Simulation summary

## glassy Fe70Co17Hf5B8 (at.%)
r²SCAN results
remark: a learned potential made the glass
S_vib(300 K): 3.42 k_B per atom
vibrational zero-point energy: 40.9 meV/atom

## O3-NaTiS2 (R-3m)
PBEsol+DMFT results
γel: 11.076 mJ/(mol K²)

## orthorhombic VNiSi (Pnma)
r²SCAN results
heat capacity at constant volume (50 K): 6.9 J/(mol K)
heat capacity at constant volume (100 K): 28.2 J/(mol K)
heat capacity at constant volume (200 K): 54.3 J/(mol K)
heat capacity at constant volume (298 K): 64.2 J/(mol K)
heat capacity at constant volume (600 K): 72.0 J/(mol K)
heat capacity at constant volume (1000 K): 73.8 J/(mol K)

## AuGa2
r²SCAN results
volumetric change from elements to compound: 1.47 %
formation energy (E_form): -65.1 kJ/mol
signed distance to the convex hull of competing phases (negative if stable): -23.1 kJ/mol